Simulation summary

When Ba2CoSbO6 in I4/mmm is calculated with r2SCAN+U, the E_hull is 10 meV/atom, the crystal density is 6.85 g/cm³ and the formation enthalpy with spin-orbit coupling is -2.254 eV atom⁻¹.
When Sn2GeSiN4 in I-4 is calculated with r2SCAN meta-GGA, the average volume per atom is 14 Å^3/atom.
When Dy2Zn(SO4)2(TeO3)2 in P-1 is calculated with r2SCAN meta-GGA, the conduction-band Fröhlich electron–phonon coupling constant is 5.43, the binding energy of the electron polaron is 323 meV, the Fröhlich electron-phonon coupling parameter for holes is 7.82 and the average LO phonon energy is 55 meV.
When tetragonal MoSi2(001) grown on cubic GeTe(100) is calculated with r2SCAN+rVV10, the shortest nearest-neighbor distance across the interface is 2.44 Å and the interfacial dipole is 0.19 eV.
We ran r2SCAN+rVV10 on Hg3ZrSe2Br6 in P21/c and found that its E_hull is 0.0 meV/atom, its atomization energy per atom is 2.80 eV atom⁻¹, its crystal density is 6.20 g/cm³ and its formation enthalpy with spin-orbit coupling is -0.925 eV atom⁻¹. When Hg3ZrSe2Br6 (phase not stated) is measured, the density is 6.16 g/cm³ (calculated from lattice parameters, X-ray density).
We ran r2SCAN+rVV10 on Ba4Ga4SnSe12 in P-421c (at T = 600 K) and found that its median mean free path of heat-carrying phonons is 8.2 nm, its median vg of heat-carrying phonons is 1.5 km/s and its median τ of heat-carrying phonons is 5.3 ps.
When Pd2Se3S in C2/m is calculated with r2SCAN+rVV10, the enthalpy of formation is -0.3 eV atom⁻¹.
We ran r2SCAN meta-GGA on Cu15Zn8GeS24 in P3m1 and found that its magnetization M is 0.0 μB/atom.
We ran r2SCAN meta-GGA on BaZnSiO4 in P63 and found that its electric field gradient Vzz at Zn is 3.22 ×10²¹ V/m², its asymmetry parameter η of the Zn EFG tensor is 0.60, its magnitude of the Zn quadrupole coupling constant is 9.50 MHz, its highest zero-field quadrupole resonance frequency of the Zn nuclei is 2.68 MHz, its electric field gradient Vzz at Si is 0.52 ×10²¹ V/m² and its asymmetry parameter η of the Si EFG tensor is 0.80.
We ran r2SCAN meta-GGA on Nb2W2C3 in R3m and found that its average volume per atom is 12 Å^3/atom.
When C on O's site in AgSO3F in P21 (site 2a at 0.49 0.76 0.25) is calculated with r2SCAN with HSE06 band edges, the zero-phonon transition energy for hole capture by the q = -1 defect is 2.56 eV, the E_rel (h⁺ capture at q = -1) is 1.09 eV, the ⟨ħω⟩ (h⁺ capture, initial q = -1) is 51 meV, the classical NMP hole-capture barrier (initial charge state -1) is 0.49 eV, the PL peak position for radiative hole capture by the -1 charge state is 1.47 eV and the emission FWHM at 300 K for hole capture in charge state -1 is 0.64 eV.
We ran r2SCAN meta-GGA on amorphous Mo75Au20W5 (remark: a learned potential made the glass) and found that its mass per unit volume is 12.122 g/cm³, its average number of nearest neighbors per atom is 12.424, its bond length averaged over all bonds is 2.872 Å and its formation energy is 0.333 eV atom⁻¹.